Computed values

According to r²SCAN+rVV10, the copper tin antimonide CuSnSb2 in I-42d has a Vzz(Sb) of -20.8 ×10²¹ V/m², a (Vxx − Vyy)/Vzz at the Sb site of 0.66, an absolute value of eQV_zz/h at the antimony nucleus of 273 MHz and a highest Sb NQR frequency of 76.3 MHz. At the r²SCAN+rVV10 level, the rubidium potassium tungsten sulfide RbKWS4 in P2_1/m shows a Vzz(Rb) of 1.04 ×10²¹ V/m², a (Vxx − Vyy)/Vzz at the Rb site of 0.51, an absolute value of eQV_zz/h at the rubidium nucleus of 3.36 MHz, a highest Rb NQR frequency of 1.75 MHz, a Vzz(K) of -1.32 ×10²¹ V/m² and a (Vxx − Vyy)/Vzz at the K site of 0.96. At the r²SCAN level, the La-Ag-Au-Sn compound La2AgAuSn2 in P3m1 shows a Vzz(Ag) of 8.64 ×10²¹ V/m² and a (Vxx − Vyy)/Vzz at the Ag site of 0.00. According to r²SCAN+rVV10, C39H32CuIOP2 in P1 has a Vzz(Cu) of 12.0 ×10²¹ V/m², a (Vxx − Vyy)/Vzz at the Cu site of 0.30, an absolute value of eQV_zz/h at the copper nucleus of 63.7 MHz, a highest Cu NQR frequency of 32.3 MHz, a Vzz(O) of 16.5 ×10²¹ V/m² and a (Vxx − Vyy)/Vzz at the O site of 0.73. At the r²SCAN level, the Y-Rh-Au compound YRhAu2 in I4/mmm shows a Vzz(Y) of -1.60 ×10²¹ V/m², a (Vxx − Vyy)/Vzz at the Y site of 0.00, a Vzz(Rh) of -14.2 ×10²¹ V/m² and a (Vxx − Vyy)/Vzz at the Rh site of 0.00. At the r²SCAN level, the yttrium scandium palladium oxide Y2ScPdO in P4/mmm shows a Vzz(Y) of -0.39 ×10²¹ V/m², a (Vxx − Vyy)/Vzz at the Y site of 0.69, a Vzz(Sc) of -6.12 ×10²¹ V/m², a (Vxx − Vyy)/Vzz at the Sc site of 0.00, an absolute value of eQV_zz/h at the scandium nucleus of 32.6 MHz and a highest Sc NQR frequency of 6.98 MHz. According to r²SCAN, the lanthanum silver carbide La5Ag2C2 in Pbam has a Vzz(Ag) of 9.38 ×10²¹ V/m², a (Vxx − Vyy)/Vzz at the Ag site of 0.70, a Vzz(C) of -2.79 ×10²¹ V/m² and a (Vxx − Vyy)/Vzz at the C site of 0.45. According to r²SCAN, SrCa4Rh in Immm has a Vzz(Sr) of -1.65 ×10²¹ V/m², a (Vxx − Vyy)/Vzz at the Sr site of 0.45, an absolute value of eQV_zz/h at the strontium nucleus of 12.2 MHz, a highest Sr NQR frequency of 2.00 MHz, a Vzz(Rh) of -8.27 ×10²¹ V/m² and a (Vxx − Vyy)/Vzz at the Rh site of 0.70. At the r²SCAN level, the cobalt gallium germanide CoGaGe2 in Cmcm shows a Vzz(Co) of 0.90 ×10²¹ V/m², a (Vxx − Vyy)/Vzz at the Co site of 0.72, an absolute value of eQV_zz/h at the cobalt nucleus of 9.14 MHz, a highest Co NQR frequency of 1.85 MHz, a Vzz(Ga) of 11.8 ×10²¹ V/m² and a (Vxx − Vyy)/Vzz at the Ga site of 0.74. According to r²SCAN, the scandium zirconium oxide ScZr9O20 in P1 has a Vzz(Sc) of 2.22 ×10²¹ V/m², a (Vxx − Vyy)/Vzz at the Sc site of 0.11, an absolute value of eQV_zz/h at the scandium nucleus of 11.8 MHz and a highest Sc NQR frequency of 2.53 MHz. At the r²SCAN level, the francium bismuth fluoride FrBi2F7 in Cmmm shows a Vzz(Fr) of 18.4 ×10²¹ V/m², a (Vxx − Vyy)/Vzz at the Fr site of 0.94, a Vzz(Bi) of 8.87 ×10²¹ V/m², a (Vxx − Vyy)/Vzz at the Bi site of 0.37, an absolute value of eQV_zz/h at the bismuth nucleus of 90.5 MHz and a highest Bi NQR frequency of 14.9 MHz. At the r²SCAN level, RbZnBe3F9 in P-6c2 shows a Vzz(Rb) of 5.20 ×10²¹ V/m², a (Vxx − Vyy)/Vzz at the Rb site of 0.00, an absolute value of eQV_zz/h at the rubidium nucleus of 16.8 MHz, a highest Rb NQR frequency of 8.39 MHz, a Vzz(Zn) of -0.34 ×10²¹ V/m² and a (Vxx − Vyy)/Vzz at the Zn site of 0.00. According to r²SCAN+rVV10, the manganese palladium antimonide MnPdSb6 in C2/m has a Vzz(Mn) of 1.15 ×10²¹ V/m², a (Vxx − Vyy)/Vzz at the Mn site of 0.05, an absolute value of eQV_zz/h at the manganese nucleus of 9.18 MHz, a highest Mn NQR frequency of 2.75 MHz, a Vzz(Pd) of -1.02 ×10²¹ V/m² and a (Vxx − Vyy)/Vzz at the Pd site of 0.18. According to r²SCAN+rVV10, Li2TlSbBr6 in R-3 has a Vzz(Li) of 0.00 ×10²¹ V/m², a Vzz(Tl) of -8.58 ×10²¹ V/m², a (Vxx − Vyy)/Vzz at the Tl site of 0.00, a Vzz(Sb) of 0.69 ×10²¹ V/m², a (Vxx − Vyy)/Vzz at the Sb site of 0.00 and an absolute value of eQV_zz/h at the antimony nucleus of 9.09 MHz. At the r²SCAN level, the Y-Sc-Pt compound YSc3Pt2 in Pmc2_1 shows a Vzz(Y) of 1.23 ×10²¹ V/m². At the r²SCAN+U level, SrMn3O(PO4)3 in P21/m shows a Vzz(Sr) of -5.59 ×10²¹ V/m², a (Vxx − Vyy)/Vzz at the Sr site of 0.44, an absolute value of eQV_zz/h at the strontium nucleus of 41.2 MHz and a highest Sr NQR frequency of 6.76 MHz. According to r²SCAN, Ni2PdCu in P4/mmm has a Vzz(Ni) of 1.86 ×10²¹ V/m², a (Vxx − Vyy)/Vzz at the Ni site of 0.26, an absolute value of eQV_zz/h at the nickel nucleus of 7.27 MHz, a highest Ni NQR frequency of 3.67 MHz, a Vzz(Pd) of 1.22 ×10²¹ V/m² and a (Vxx − Vyy)/Vzz at the Pd site of 0.00. According to r²SCAN, the Y-Ru-Al compound Y2Ru3Al in P6_3/mmc has a Vzz(Al) of -2.00 ×10²¹ V/m², a (Vxx − Vyy)/Vzz at the Al site of 0.00, an absolute value of eQV_zz/h at the aluminum nucleus of 7.09 MHz and a highest Al NQR frequency of 2.13 MHz. According to r²SCAN, CaB3O4(OH)3 in P2_1/c has a Vzz(Ca) of -2.60 ×10²¹ V/m², a (Vxx − Vyy)/Vzz at the Ca site of 0.95, an absolute value of eQV_zz/h at the calcium nucleus of 2.57 MHz and a highest Ca NQR frequency of 0.497 MHz. According to r²SCAN+rVV10, the potassium calcium yttrium bromide KCaYBr6 in P-31c has a Vzz(K) of 0.053 ×10²¹ V/m², a (Vxx − Vyy)/Vzz at the K site of 0.00, an absolute value of eQV_zz/h at the potassium nucleus of 0.077 MHz, a highest K NQR frequency of 0.039 MHz, a Vzz(Ca) of 0.20 ×10²¹ V/m² and a (Vxx − Vyy)/Vzz at the Ca site of 0.00. According to r²SCAN, BaAg3Sn in I4mm has a Vzz(Ba) of -4.40 ×10²¹ V/m², a (Vxx − Vyy)/Vzz at the Ba site of 0.00, an absolute value of eQV_zz/h at the barium nucleus of 25.1 MHz, a highest Ba NQR frequency of 12.6 MHz, a Vzz(Sn) of 6.12 ×10²¹ V/m² and a (Vxx − Vyy)/Vzz at the Sn site of 0.00. According to r²SCAN, the Mn-Co-Ru compound Mn6CoRu5 in Immm has a Vzz(Co) of 0.69 ×10²¹ V/m², a (Vxx − Vyy)/Vzz at the Co site of 0.81, an absolute value of eQV_zz/h at the cobalt nucleus of 6.96 MHz and a highest Co NQR frequency of 1.39 MHz. At the r²SCAN level, the yttrium chromium aluminum carbide Y2CrAlC in P4/mmm shows a Vzz(Y) of -14.0 ×10²¹ V/m², a (Vxx − Vyy)/Vzz at the Y site of 0.35, a Vzz(Cr) of -15.4 ×10²¹ V/m², a (Vxx − Vyy)/Vzz at the Cr site of 0.00, an absolute value of eQV_zz/h at the chromium nucleus of 55.8 MHz and a highest Cr NQR frequency of 27.9 MHz. According to r²SCAN+rVV10, the cesium copper hafnium telluride CsCuHfTe3 in P2_1/m has a Vzz(Cs) of -6.50 ×10²¹ V/m², a (Vxx − Vyy)/Vzz at the Cs site of 0.42, an absolute value of eQV_zz/h at the cesium nucleus of 0.539 MHz, a highest Cs NQR frequency of 0.113 MHz, a Vzz(Cu) of 2.08 ×10²¹ V/m² and a (Vxx − Vyy)/Vzz at the Cu site of 0.00. According to r²SCAN, the La-Co-Al compound La3CoAl in C2/m has a Vzz(Co) of -11.4 ×10²¹ V/m², a (Vxx − Vyy)/Vzz at the Co site of 0.54, an absolute value of eQV_zz/h at the cobalt nucleus of 116 MHz, a highest Co NQR frequency of 24.0 MHz, a Vzz(Al) of 1.31 ×10²¹ V/m² and a (Vxx − Vyy)/Vzz at the Al site of 0.78. According to r²SCAN, the Ta-Rh-Ga compound TaRhGa in P6_3/mmc has a Vzz(Ta) of -6.33 ×10²¹ V/m², a (Vxx − Vyy)/Vzz at the Ta site of 0.00, an absolute value of eQV_zz/h at the tantalum nucleus of 485 MHz, a highest Ta NQR frequency of 104 MHz, a Vzz(Rh) of 5.96 ×10²¹ V/m² and a (Vxx − Vyy)/Vzz at the Rh site of 0.00. At the r²SCAN level, the Sc-Cu-Zn compound Sc3CuZn2 in Cmmm shows a Vzz(Cu) of -0.69 ×10²¹ V/m², a (Vxx − Vyy)/Vzz at the Cu site of 0.12, an absolute value of eQV_zz/h at the copper nucleus of 3.69 MHz, a highest Cu NQR frequency of 1.85 MHz, a Vzz(Zn) of -0.09 ×10²¹ V/m² and a (Vxx − Vyy)/Vzz at the Zn site of 0.64. According to r²SCAN, the magnesium titanium niobium nitride Mg4TiNb3N8 in R-3m has a Vzz(Ti) of -1.68 ×10²¹ V/m², a (Vxx − Vyy)/Vzz at the Ti site of 0.00, an absolute value of eQV_zz/h at the titanium nucleus of 10.0 MHz, a highest Ti NQR frequency of 2.15 MHz, a Vzz(Nb) of -3.01 ×10²¹ V/m² and a (Vxx − Vyy)/Vzz at the Nb site of 0.41. According to r²SCAN, the lutetium platinum arsenide LuPtAs in P6_3/mmc has a Vzz(As) of -8.33 ×10²¹ V/m², a (Vxx − Vyy)/Vzz at the As site of 0.00, an absolute value of eQV_zz/h at the arsenic nucleus of 62.6 MHz and a highest As NQR frequency of 31.3 MHz. At the r²SCAN level, the lanthanum copper germanide La2Cu2Ge3 in Cmcm shows a Vzz(Cu) of -1.35 ×10²¹ V/m², a (Vxx − Vyy)/Vzz at the Cu site of 0.25, an absolute value of eQV_zz/h at the copper nucleus of 7.20 MHz and a highest Cu NQR frequency of 3.64 MHz. According to r²SCAN, Zr3SbN in Cmcm has a Vzz(Sb) of 4.44 ×10²¹ V/m², a (Vxx − Vyy)/Vzz at the Sb site of 0.29, an absolute value of eQV_zz/h at the antimony nucleus of 58.3 MHz, a highest Sb NQR frequency of 17.2 MHz, a Vzz(N) of -1.48 ×10²¹ V/m² and a (Vxx − Vyy)/Vzz at the N site of 0.78. According to r²SCAN+rVV10, Na2TlAgCl6 in R3 has a Vzz(Tl) of 0.177 ×10²¹ V/m², a (Vxx − Vyy)/Vzz at the Tl site of 0.00, a Vzz(Ag) of 0.49 ×10²¹ V/m² and a (Vxx − Vyy)/Vzz at the Ag site of 0.00.